K3CmAs2S8 (C2/c)
functional: r²SCAN+rVV10
net moment: 7 μB per formula unit
magnetisation: 0.22 T

LuFe4Cm3O12 (Pm)
functional: r²SCAN+U
net moment: 7 μB per formula unit
magnetisation: 0.35 T

Y3Cu2CmO8 (P4mm)
functional: r2SCAN
net moment: 0.00 μB per formula unit